Simulation summary

[r²SCAN+rVV10] Rb2NpPu2S6 in C2/m: volume of the conventional unit cell (22 atoms) = 667.7 Å³, volume per atom = 30.35 Å³
[r²SCAN] cubic perovskite PbTiO3: volume of the conventional unit cell = 60.95 Å³, number of atoms in the cell = 5
[PET-MAD-S 1.6 (machine-learned potential)] CoRuSi2 in P4mm: volume of the conventional unit cell (Z = 1) = 47.91 Å³
[r²SCAN] CuMn3Se4 in R3m: volume of the conventional unit cell (hexagonal axes) = 475.4 Å³, number of atoms in the cell = 24
[SevenNet-l3i5 (machine-learned potential)] Sc5RhNi4 in P4/mmm: volume of the conventional unit cell = 160.7 Å³, number of formula units Z = 1
[r²SCAN] Ni3Mo2N4 in C2/m: volume of the conventional unit cell = 174.2 Å³, number of formula units Z = 2, volume per atom = 9.680 Å³
[HSE] NaInSi2O6 clinopyroxene: volume of the conventional unit cell = 469.2 Å³, number of formula units Z = 4
[r²SCAN] YScO2F2 in P21: volume of the conventional unit cell = 153.7 Å³, number of atoms in the cell = 12, volume per atom = 12.81 Å³